When an interstitial Na atom (Na_i) in cubic scandia is calculated with r2SCAN with HSE06 band edges (remark: further charges may be stable), the 300 K emission peak width (FWHM) for capture of a VBM hole by the 0 charge state is 0.66 eV.